Simulation summary

[r²SCAN] Sc₃Pd₂In₃ in P-62m: d_NN(Sc–Pd) = 2.80 angstrom, d_NN(Pd–In) = 2.91 angstrom
[r2SCAN+rVV10] Ba₂AuBi₅ in I4mm: d_NN(Au–Bi) = 2.87 angstrom, d_NN(Ba–Bi) = 3.60 angstrom
[r²SCAN] LiV₄S₈ in C2/m: d_NN(V–S) = 2.29 angstrom, d_NN(Li–S) = 2.54 angstrom
[r²SCAN] TiNi4Al5 in P4/mmm: d_NN(Ni–Al) = 2.47 angstrom, d_NN(Ti–Al) = 2.82 angstrom
[r²SCAN] Ag8SF6 in R-3: d_NN(Ag–F) = 2.18 angstrom, d_NN(Ag–S) = 2.43 angstrom
[r²SCAN] ZrNi4Zn in F-43m: first-neighbor distance r(Ni–Ni) = 2.36 angstrom, d_NN(Ni–Zn) = 2.78 angstrom, d_NN(Zr–Ni) = 2.78 angstrom
[r²SCAN] Nb₂PdPt₆ in C2/m: first-neighbor distance r(Pt–Pt) = 2.66 angstrom, d_NN(Nb–Pt) = 2.71 angstrom, d_NN(Nb–Pd) = 2.77 angstrom
[r2SCAN+rVV10] Cs₂EuNb₆Br₁₈ in R-3: d_NN(Nb–Br) = 2.60 angstrom, d_NN(Eu–Br) = 2.98 angstrom, d_NN(Cs–Br) = 3.62 angstrom
[r²SCAN] LiSr₂CuN₂ in P4₂/mnm: d_NN(Cu–N) = 1.87 angstrom, d_NN(Li–N) = 1.95 angstrom, d_NN(Sr–N) = 2.63 angstrom
[r²SCAN] Li₃CuO₃ in P4₂/mnm: d_NN(Cu–O) = 1.81 angstrom, d_NN(Li–O) = 1.89 angstrom
[r²SCAN] Cs2Pd(SeO3)2 in C2/m: d_NN(Se–O) = 1.66 angstrom, d_NN(Pd–O) = 2.02 angstrom, d_NN(Cs–O) = 2.92 angstrom
[r²SCAN] La2ScPd3Al4 in P-4m2: d_NN(Pd–Al) = 2.52 angstrom, d_NN(Sc–Al) = 2.80 angstrom, d_NN(La–Al) = 3.27 angstrom
[r²SCAN] CaCu₆In₆ in Immm: first-neighbor distance r(Cu–Cu) = 2.67 angstrom, d_NN(Cu–In) = 2.73 angstrom, d_NN(Ca–In) = 3.09 angstrom
[r2SCAN+rVV10] Y₆AlBi₂ in P-62m: d_NN(Y–Al) = 2.99 angstrom, d_NN(Y–Bi) = 3.18 angstrom
[r²SCAN] Fe2Co5Ni in I4/mmm: first-neighbor distance r(Co–Co) = 2.49 angstrom, d_NN(Fe–Co) = 2.49 angstrom, d_NN(Fe–Ni) = 2.49 angstrom
[r2SCAN+rVV10] Rb2AgCdCl5 in Cmc21: d_NN(Ag–Cl) = 2.45 angstrom, d_NN(Cd–Cl) = 2.57 angstrom, d_NN(Rb–Cl) = 3.15 angstrom